TaW3 [P2/m]
functional: rMS-RPBEl
volume of the unit cell: 64.78 Å³
number of atoms in the cell: 4